We ran r²SCAN on AgMg2InS4 [Cm] and found that its electron DOS mass mde is 0.24 mₑ, its conduction band effective density of states Nc at 300 K is 2.9e+18 cm^-3, its ΔE to next CB is 1.76 eV, its hole effective mass mh* is 1.1 mₑ, its hole DOS effective mass is 2.8 mₑ and its valence band effective density of states Nv at 300 K is 1.2e+20 cm^-3. When Cu2O [Cmcm] is calculated with r²SCAN, the n(Cu 3d) per atom summed over filled states is 9.6, the mean energy of the filled copper 3d states measured from the valence band edge is -2.31 eV, the n(O 2p) per atom summed over filled states is 5.2 and the mean energy of the filled oxygen 2p states measured from the valence band edge is -5.90 eV. When cubic LiTiCu4 [#216] is calculated with GGA-PBEsol, the lowest zone-centre optic mode frequency (negative when imaginary) is 88.77 1/cm. When CrMnAlC [P-3m1] is calculated with r²SCAN, the bulk elastic modulus is 167 GPa. We ran HSE on rhombohedral Cs4PbMg3F12 [#166] and found that its calculated band gap Eg is 6.72 eV. We ran GGA-PBEsol on rhombohedral Sn3AsO4F3 [#146] (on the lattice of Sn3PO4F3) and found that its lowest zone-centre optic mode frequency (negative when imaginary) is 62.04 1/cm, its ⟨ε∞⟩ is 4.056, its isotropically averaged refractive index n(λ → ∞) is 2.014 and its signed birefringence (nε − nω) is 0.043. We ran r²SCAN on Ti2Co2Ga [Immm] and found that its total magnetic moment per atom is 0.00 μB per atom. We ran r2SCAN+rVV10 on monoclinic C14H12CdO8S [#13] and found that its elastic constant C11 is 30.3 GPa, its elastic constant C12 is 14.4 GPa, its elastic constant C13 is 16.9 GPa, its elastic constant C22 is 23.0 GPa, its elastic constant C23 is 13.2 GPa and its elastic constant C33 is 31.3 GPa.